When the (112̄0) surface of theta-TaN (8.8 Å film) is calculated with rev-vdW-DF2, the density of states N(E) averaged over approximately E_F ± 0.2 eV is 0.507 states/eV per atom.

We ran r2SCAN on CaF2-type AuGa₂ (on the lattice of PtGa2) and found that its density of states N(E) averaged over approximately E_F ± 0.2 eV is 0.278 states/eV per atom, its average band velocity magnitude at E_F is 11.70 10⁵ m/s, its Hill-averaged shear modulus G_H is 18.14 GPa, its Young's modulus (Voigt–Reuss–Hill average) is 52.07 GPa, its C11 is 147.9 GPa and its C12 is 126.9 GPa.

We ran PBE on Mo (space group Im3̄m, no. 229) and found that its density of states N(E) averaged over approximately E_F ± 0.2 eV is 0.630 states/eV per atom, its average band velocity magnitude at E_F is 7.782 10⁵ m/s, its Hill-averaged shear modulus G_H is 119.4 GPa, its Young's modulus (Voigt–Reuss–Hill average) is 310.5 GPa, its C11 is 459.0 GPa and its C12 is 158.8 GPa. As measured, it has a shear modulus of 121 GPa (bcc), a Young's modulus of 330 GPa (bcc, 293 K), a C11 of 469 GPa (bcc (A2)) and a C12 of 173 GPa (bcc).

When Mo₃Cu (space group Pm3̄m, no. 221) is calculated with PBE, the density of states N(E) averaged over approximately E_F ± 0.2 eV is 0.592 states/eV per atom and the average band velocity magnitude at E_F is 6.160 10⁵ m/s.